Simulation summary

1. paolovite (Pd$_{2}$Sn): PBEsol + SOC plasma energy 4.7 eV, root mean square Fermi speed 0.60 ×10⁶ m/s, states of both spins at Fermi level 0.39 per eV per atom, electron phonon coupling lambda 0.35, transport electron phonon coupling 0.37, phonon energy below which half of the transport coupling lies 9.4 meV
2. YRu2Ge2 (I4/mmm): DFT-r2SCAN plasma energy (a) 3.8 eV, plasma energy (c) 5.2 eV
3. Ba2PtCu (R3m): DFT-r2SCAN plasma energy (a) 3.4 eV, plasma energy (c) 3.1 eV
4. Ir (P63/mmc): DFT-r2SCAN plasma energy (a) 9.0 eV, plasma energy (c) 8.6 eV
5. ZrCuSn$_{2}$ (P4/nmm, tetragonal): DFT-r2SCAN plasma energy (a) 4.8 eV, plasma energy (c) 3.6 eV
6. ZrTi$_{2}$Ni$_{9}$ (R-3m, rhombohedral): DFT-r2SCAN plasma energy 2.0 eV, root mean square Fermi speed 0.27 ×10⁶ m/s, states of both spins at Fermi level 0.24 per eV per atom, electron phonon coupling lambda 0.08, transport electron phonon coupling 0.09, phonon energy below which half of the transport coupling lies 25 meV
7. La$_{2}$RhSi$_{3}$ (P6/mmm, hexagonal): DFT-r2SCAN plasma energy (a) 2.6 eV, plasma energy (c) 2.8 eV
8. NbNi$_{6}$Al (P4/mmm, tetragonal): DFT-r2SCAN plasma energy 2.2 eV, root mean square Fermi speed 0.38 ×10⁶ m/s, states of both spins at Fermi level 0.15 per eV per atom, electron phonon coupling lambda 0.07, transport electron phonon coupling 0.08, phonon energy below which half of the transport coupling lies 22 meV
9. WC-type molybdenum monophosphide: DFT-r2SCAN plasma energy 5.5 eV, root mean square Fermi speed 0.67 ×10⁶ m/s, states of both spins at Fermi level 0.37 per eV per atom, electron phonon coupling lambda 0.28, transport electron phonon coupling 0.34, phonon energy below which half of the transport coupling lies 25 meV
10. Ti$_{2}$Ir$_{3}$In$_{2}$ (R-3m, rhombohedral): DFT-r2SCAN plasma energy 3.7 eV, root mean square Fermi speed 0.48 ×10⁶ m/s, states of both spins at Fermi level 0.38 per eV per atom, electron phonon coupling lambda 0.25, transport electron phonon coupling 0.24, phonon energy below which half of the transport coupling lies 14 meV
11. Sr$_{2}$Sn$_{2}$AsP (P4mm, tetragonal): PBEsol + SOC plasma energy (a) 4.7 eV, plasma energy (c) 2.1 eV
12. Ca2In (Pnma): DFT-r2SCAN plasma energy 1.9 eV, root mean square Fermi speed 0.27 ×10⁶ m/s, states of both spins at Fermi level 0.57 per eV per atom, electron phonon coupling lambda 0.32, transport electron phonon coupling 0.33, phonon energy below which half of the transport coupling lies 7.9 meV
13. YTaB$_{4}$ (P6/mmm, hexagonal): DFT-r2SCAN plasma energy 4.7 eV, root mean square Fermi speed 0.78 ×10⁶ m/s, coupling weighted logarithmic mean phonon energy 40 meV, coupling weighted root mean square phonon energy 56 meV, lambda times mean square phonon energy 660 meV², phonon energy below which half of lambda lies 50 meV
14. YNiSi (Pnma, orthorhombic): DFT-r2SCAN plasma energy (a) 2.9 eV, plasma energy (b) 4.4 eV, plasma energy (c) 3.1 eV
15. TaPt$_{3}$ (Pmmn, orthorhombic): PBEsol + SOC plasma energy (a) 3.6 eV, plasma energy (b) 3.4 eV, plasma energy (c) 2.2 eV